Simulation summary

Task: estimate the BSE on r²SCAN result for potassium fluorochromate (P1) (element: O, site: O2).
Answer: depth of the O K edge's first peak under the conduction band by the Bethe-Salpeter equation 4.8 eV and linear dichroism of the O K edge 6.71 Mb